Calculated properties

crystal & symmetry & observed & method & compression modulus [GPa] \\
\hline
W2Cu & P-3m1 & - & SevenNet-0 (machine-learned potential) & 253 \\
La4Ir2F & Fd-3m & - & r2SCAN & 53 \\
CoB & Pnma & - & PBEsol & 330 \\
WTe3Se8 & R-3m & - & rVV10 & 32 \\
ZrTiCuAu3 & Imm2 & - & PET-OMat-S (machine-learned potential) & 140 \\
löllingite (FeAs2) & - & - & r2SCAN & 150 \\
rutile MgF2 & P42/mnm & bulk modulus = 101.9 GPa (adiabatic) & optB86b-vdW & 97 \\
Pt3B & P6_322 & - & r2SCAN & 249 \\
Nb4Zn3 & P6/mmm & - & PET-OMat-S (machine-learned potential) & 144 \\
W5RuNi2 & P-4m2 & - & PET-OMat-S (machine-learned potential) & 274 \\
BaCuInSn2 & Imm2 & - & PET-MAD-S 1.6 (machine-learned potential) & 51 \\
PdAgF4 & C2/m & - & PBEsol & 68 \\
YZn3Al2 & P6/mmm & - & PBEsol & 83 \\
In5GaSe8 & I-4 & - & MACE-MPA-0 (machine-learned potential) & 34 \\
ScMgIr4Ga2 & P4/mmm & - & r2SCAN & 211 \\
Tl2Mn2O7 & Fd-3m & - & r²SCAN+U & 196 \\